Simulation summary

trigonal CaAs2O6 in #162 / r2SCAN, averaged at 300 K, over all directions / mean hole effective mass mh* 5.92 mₑ